Q: What does r2SCAN give for ZnGaSn (F4̄3m, No. 216)?
A: The reflectance (λ = 450 nm) is 84 %, the reflectance (λ = 550 nm) is 86 %, the reflectance (λ = 633 nm) is 85 % and the reflectance (λ = 650 nm) is 84 %.

Q: What does r2SCAN give for Ti₂NiCu₃ (Fddd, No. 70)?
A: The reflectance (λ = 450 nm) is 57 %, the reflectance (λ = 550 nm) is 54 %, the reflectance (λ = 633 nm) is 52 % and the reflectance (λ = 650 nm) is 53 %.

Q: What does r2SCAN give for Nb₂VIr₉ (P4/mmm, No. 123)?
A: The reflectance (λ = 450 nm) is 64 %, the reflectance (λ = 550 nm) is 64 %, the reflectance (λ = 633 nm) is 64 % and the reflectance (λ = 650 nm) is 64 %.

Task: estimate the r2SCAN result for Ti2VMo5 (I4/mmm).
Answer: reflectance (λ = 450 nm) 59 %, reflectance (λ = 550 nm) 61 %, reflectance (λ = 633 nm) 61 % and reflectance (λ = 650 nm) 61 %

Task: estimate the r2SCAN result for Rh₂MnAl (P4/mmm, No. 123).
Answer: reflectance (λ = 450 nm) 44 %, reflectance (λ = 550 nm) 48 %, reflectance (λ = 633 nm) 51 % and reflectance (λ = 650 nm) 52 %

Q: What does r2SCAN give for Pd5Zn (Cmmm)?
A: The reflectance (λ = 450 nm) is 62 %, the reflectance (λ = 550 nm) is 66 %, the reflectance (λ = 633 nm) is 69 % and the reflectance (λ = 650 nm) is 70 %.

Q: What does r2SCAN give for SrCuZnAl (R3m, No. 160)?
A: The reflectance (λ = 450 nm) is 44 %, the reflectance (λ = 550 nm) is 51 %, the reflectance (λ = 633 nm) is 57 % and the reflectance (λ = 650 nm) is 60 %.

Task: estimate the r2SCAN result for BaAg2In10 (Fmmm).
Answer: reflectance (λ = 450 nm) 78 %, reflectance (λ = 550 nm) 79 %, reflectance (λ = 633 nm) 79 % and reflectance (λ = 650 nm) 79 %